[DFT (r2SCAN)] intermetallic Sr₃PdAg₂ in Pnma: mean Sr Bader volume = 23.4 Å³, mean Pd Bader volume = 31.7 Å³, mean Ag Bader volume = 41.9 Å³
[DFT (r2SCAN)] YTiSi in P4/nmm: electric field gradient V_zz at Y = -3.08 ×10²¹ V/m², asymmetry parameter of the electric field gradient at Y = 0.00, electric field gradient V_zz at Ti = -0.83 ×10²¹ V/m², asymmetry parameter of the electric field gradient at Ti = 0.00, Ti quadrupolar coupling magnitude = 4.97 MHz, max. NQR freq. (Ti) = 1.06 MHz